Task: estimate the r2SCAN meta-GGA result for the Fe-Cu compound FeCu3 in R-3m.
Answer: permittivity at 633 nm (ε1) -9.1 and permittivity at 633 nm (ε2) 12

Q: What does r2SCAN meta-GGA give for the Y-Zr-Co compound YZr2Co2 in I4/mmm?
A: The permittivity at 633 nm (ε1) is 8.4 and the permittivity at 633 nm (ε2) is 22.

Q: What does r2SCAN meta-GGA give for CuPdTe2 in C2/m?
A: The permittivity at 633 nm (ε1) is -8.0 and the permittivity at 633 nm (ε2) is 14.

Q: What does r2SCAN meta-GGA give for C14 ZrFe2 in P6_3/mmc?
A: The permittivity at 633 nm (ε1) is 1.1 and the permittivity at 633 nm (ε2) is 31.

Task: estimate the r2SCAN meta-GGA result for the Hf-Zr-Bi compound HfZrBi in Pnma.
Answer: permittivity at 633 nm (ε1) 5.1 and permittivity at 633 nm (ε2) 20

Task: estimate the r2SCAN meta-GGA result for ordered Hf0.75Ti0.25N in Pm-3m.
Answer: permittivity at 633 nm (ε1) -15 and permittivity at 633 nm (ε2) 3.0

Q: What does r2SCAN meta-GGA give for the Yb-Zn compound YbZn13 in Fm-3c?
A: The permittivity at 633 nm (ε1) is -3.5 and the permittivity at 633 nm (ε2) is 45.

Task: estimate the r²SCAN+rVV10 result for zirconium tritelluride in Cmcm.
Answer: permittivity at 633 nm (ε1) 4.7 and permittivity at 633 nm (ε2) 8.2

Task: estimate the r2SCAN meta-GGA result for the yttrium palladium silicide Y2Pd6Si in Fm-3m.
Answer: permittivity at 633 nm (ε1) 3.6 and permittivity at 633 nm (ε2) 18

Task: estimate the r2SCAN meta-GGA result for Ca2Mn2N3 in C2/m.
Answer: permittivity at 633 nm (ε1) 6.8 and permittivity at 633 nm (ε2) 14

Q: What does r2SCAN meta-GGA give for LaAg2Zn3 in P6/mmm?
A: The permittivity at 633 nm (ε1) is -6.4 and the permittivity at 633 nm (ε2) is 19.

Q: What does r2SCAN meta-GGA give for the Y-Ru-Ga compound Y4Ru3Ga in P4/mmm?
A: The permittivity at 633 nm (ε1) is -3.6 and the permittivity at 633 nm (ε2) is 16.